Simulation summary

Formula	Symmetry	Case	Method	Result
Al$_3$InP$_4$	P$\bar{4}$3m, no. 215	Ca$_{\mathrm{In}}$ center	the study of a defect (r2SCAN, along one configuration coordinate)	width of the defect's emission band at half its height, at 300 K 0.29 eV; defect's Huang-Rhys factor 7.4
Cu$_3$PSe$_2$S$_2$	Pmn2$_1$, no. 31	Ru$_{\mathrm{P}}$ center	the study of a defect (r2SCAN, along one configuration coordinate)	width of the defect's emission band at half its height, at 300 K 0.11 eV